| Compound | Functional | Remark | Magnetic moment [μB per formula unit] |
|---|---|---|---|
| hexagonal CrTe | DFT-PBE | not the ground state | 0.00 |